Calculated properties

## Ca2Fe2C3 (No. 12)
r2SCAN results
number of electrons in occupied 3d states per Fe atom: 6.8
centre of gravity of the occupied Fe 3d states with respect to the Fermi energy: -2.83 eV
number of electrons in occupied 2p states per C atom: 3.5
centre of gravity of the occupied C 2p states with respect to the Fermi energy: -3.87 eV

## Sc2ZrSn (No. 123)
r2SCAN results
μ0M: 0.30 T
spin polarisation at the Fermi level: -16 %

## PbMgSi2O6 (No. 15)
r2SCAN shifted to the HSE06 gap results
principal refractive index at 589 nm (23° from a): 1.84
index of refraction along b at a wavelength of 589 nm: 1.86
refractive index (589 nm, 38° from c): 1.90

## RbIn(CO3)2 (R-3)
r2SCAN + spin-orbit coupling results
spin splitting ΔEVB: 0.00 meV
valence-band spin-splitting constant: 0.00 eV Å
conduction band spin-splitting energy: 0.00 meV
conduction-band spin-splitting coefficient α: 0.00 eV Å

## Ca3ZrZn4 (No. 123)
r2SCAN results
stiffness coefficient c11: 77.5 GPa
stiffness coefficient c12: 39.6 GPa
stiffness coefficient c13: 33.2 GPa
stiffness coefficient c33: 77.2 GPa
stiffness coefficient c44: 38.5 GPa
stiffness coefficient c66: 48.6 GPa

## La3Ru2Zn4 (No. 12)
PET-OMat-S (machine-learned potential) results
min. optical phonon freq. at Γ (imag. as negative): 34.08 cm^-1

## amorphous Al49Zr20K17B14 oxide
r2SCAN results
remark: a learned potential made the glass
low-frequency dielectric constant: 8.968

## PbHgMnO4 (No. 74)
HSE06 results
theoretical band gap: 0.00 eV

## YPd5Al (No. 123)
r2SCAN results
Im ε_inter at ħω = 0.5 eV: 14
Im ε_inter at ħω = 0.75 eV: 31
Im ε_inter at ħω = 1 eV: 24
Im ε_inter at ħω = 1.25 eV: 12
Im ε_inter at ħω = 1.5 eV: 11
Im ε_inter at ħω = 2 eV: 22

## Y4Si2O7S3 (I41/amd), Mg on Y's site, site 16h at 0 0.01 0.34, in the growth that favours it most
r2SCAN with HSE06 band edges results
remark: further charges may be stable
formation energy E_f of the defect with charge 0 for a Fermi level at the top of the valence band: 1.22 eV
formation energy E_f of the defect with charge -1 for a Fermi level at the top of the valence band: 2.14 eV

## NaEuP3O9 (P-1)
r2SCAN results
electron band mass: 0.51 m_0

## MgCrTiS4 (No. 74)
r2SCAN results
Cr local moment: 2.87 μB
Ti local moment: 0.77 μB

## Zr3Pd4Bi2Sb2 (No. 121), (101) facet, top layer a half layer of Bi, then Pd
r2SCAN results
γ_surf: 1.28 J/m^2

## CuGa3As2Te2 (No. 115)
r2SCAN + spin-orbit coupling results
remark: The undoped crystal's own electrons and holes change the coefficient by 10 μV/K or more up to 10¹⁹ per cm³ at 600 K and up to 10¹⁹ at 900 K, and the second set's often at heavier doping and lower temperature too. Those values, of which some even have their sign reversed, hang on the gap, and on giving electrons and holes the same relaxation time. r2SCAN usually makes a gap too narrow. HSE06 gives these bands a gap of 0.80 eV
electrical conductivity per relaxation time σ/τ of the undoped material at room temperature: 0.0021 ×10¹⁸ per Ω m s
electrical conductivity per relaxation time σ/τ of the undoped material at 600 K: 0.15 ×10¹⁸ per Ω m s
electrical conductivity per relaxation time σ/τ of the undoped material at 900 K: 0.93 ×10¹⁸ per Ω m s

## NH4MnPO4·H2O (Pnma)
r2SCAN+U+rVV10 and HSE06 results
remark: has imaginary modes
optical permittivity ε_opt: 2.57
index of refraction (n): 1.60
birefringence Δn: 0.041
R (below Eg): 0.054
electronic polarisability: 9.91 Å³ per formula unit
ωLO,max: 3590 cm^-1

## amorphous As19Se37S31Te13
r2SCAN+rVV10 results
remark: a learned potential made the glass; its conductivities tend to be high
Cahill-Watson-Pohl minimum thermal conductivity at room temperature: 0.27 W/(m K)
high-T Cahill-Watson-Pohl minimum thermal conductivity: 0.27 W/(m K)
longitudinal sound velocity: 2.24 km s⁻¹
transverse sound velocity: 1.19 km s⁻¹

## LiK2BiCl6 (No. 146)
HSE06 results
volume per atom: 28.4 Å3/atom

## Ba2LaAu (No. 99), (110) facet, 13.8 Å film
WC results
remark: doubtful: it includes the strain energy of another functional's geometry
γ_surf: 0.71 J/m^2

## LaAl2C2 (No. 164)
r2SCAN results
ΔEf: -0.35 eV/atom

## Ca3AuO (No. 221)
r2SCAN results
Im ε_inter at ħω = 0.5 eV: 69
Im ε_inter at ħω = 0.75 eV: 20
Im ε_inter at ħω = 1 eV: 8.8
Im ε_inter at ħω = 1.25 eV: 4.9
Im ε_inter at ħω = 1.5 eV: 2.9
Im ε_inter at ħω = 2 eV: 1.0

## La6LuScO2 (No. 225), -0.5% biaxial strain in the (001) plane
HSE06 results
min. optical phonon freq. at Γ (imag. as negative): 46.13 cm^-1

## Ta3SiN (No. 63)
r2SCAN results
reflectance at 450 nm: 52 %
reflectance at 550 nm: 51 %
reflectance at 633 nm: 56 %
reflectance at 650 nm: 57 %

## weberite-type Y3TaO7 (No. 20), F at the O position, site 8c at 0.18 0.37 0.54
r2SCAN with HSE06 band edges results
ZPL position for hole capture by a center of charge 0: 3.91 eV
reorganization energy for hole capture by the q = 0 defect: 1.24 eV
mean energy of the phonons coupled to hole capture by a centre of charge 0: 57 meV
lower bound on the electron–phonon coupling strength (Huang–Rhys S) for hole capture at defect charge 0: 21.7
classical NMP hole-capture barrier (initial charge state 0): 1.44 eV
Eem (radiative h⁺ capture, initial charge 0): 2.67 eV

## Ag2SnF6 (No. 14), tin-119 Mössbauer spectra
r2SCAN results
chemical isomer shift of tin relative to SnO2 or CaSnO3: -0.22 mm/s
quadrupole splitting (QS) at the Sn site: -0.21 mm/s
electric field gradient Vzz at Sn: 2.52 ×10²¹ V/m²
ηQ(Sn): 0.24

## BaMnO2Se (No. 63)
r2SCAN results
DOS effective mass md* of the conduction band: 4.4 m_0
electron effective density of states (Nc) at room temperature: 2.3e+20 cm⁻³
spacing of the two lowest conduction bands in the spin channel of the CBM: 0.15 eV
hole effective mass: 1.7 m_0
valence band DOS mass: 3.1 m_0
effective density of states in the valence band at room temperature: 1.4e+20 cm⁻³

## Hf3ZrO8 (No. 121), (001) facet, top layer 2 O, then 2 Hf, from the bulk band edges
r2SCAN results
surface electron affinity χ: 3.30 eV

## EuClF (P4/nmm)
r2SCAN results
Eu local moment: 6.82 μB

## La4NiCo3O12 (No. 2), at 600 K
r2SCAN+U results
lattice contribution to the thermal conductivity: 2.1 W/(m K)
lattice thermal conductivity κl in the absence of isotopic disorder: 2.1 W/(m K)
lattice thermal conductivity including grain-boundary scattering (100 nm grains): 1.9 W/(m K)
lattice component of thermal diffusivity: 0.63 mm²/s
isochoric heat capacity Cv: 3.40 MJ/(m³ K)
heat-capacity-weighted mean anharmonic linewidth relative to frequency (%): 5.8

## Lu2NiSn6 (Cmmm)
r2SCAN results
Fermi-level DOS projected onto Lu 5d orbitals (per eV per Lu atom): 0.43
Fermi-level DOS projected onto Lu 4f orbitals (per eV per Lu atom): 0.002
Fermi-level DOS projected onto Ni 3d orbitals (per eV per Ni atom): 0.24
Fermi-level DOS projected onto Sn 5s orbitals (per eV per Sn atom): 0.036
Fermi-level DOS projected onto Sn 5p orbitals (per eV per Sn atom): 0.23

## La6SiSb2Te3 (No. 12)
r2SCAN+rVV10 results
average partial charge on lanthanum by Bader partitioning: 1.56 e
average partial charge on silicon by Bader partitioning: -1.96 e
average partial charge on antimony by Bader partitioning: -1.67 e
average partial charge on tellurium by Bader partitioning: -1.36 e

## AuAg (No. 11)
PBEsol results
a: 2.835 Å
b lattice parameter: 4.744 Å
unit-cell parameter c: 5.002 Å
ρ_calc: 15.05 g/cm^3
⟨dNN⟩: 2.835 Å
cell angle beta (conventional cell): 90.26 deg

## Lu3In3Se2S4 (No. 1)
HSE06 results
theoretical band gap: 1.20 eV